DFT results

Compound; Theory; Remark; E_c − E_F at the interface [eV]; E_F − E_v at the interface [eV]
TaN(10-10) (P-6m2) on tetragonal Sr2TiO4(001); r2SCAN+rVV10 with HSE06 band edges; this method failed a lab check: a barrier's change between two metals on one substrate; 2.83; 0.71